At the DFT (PBE) level, diamond cubic Si in Fd-3m shows a unit cell volume (8 atoms) of 163.7 Å³ and a volume per atom of 20.46 Å³.

According to r2SCAN meta-GGA, the copper palladium sulfide Cu4PdS4 in #121 has a unit cell volume (18 atoms) of 303.3 Å³.

According to r2SCAN meta-GGA, the sodium actinium fluoride NaAcF4 in #143 has a cell volume V (18 atoms) of 268.6 Å³ and a volume per atom of 14.92 Å³.

According to DFT (PBEsol), B2 HfRu in #221 has a conventional cell volume of 33.11 Å³ and a number of formula units Z of 1.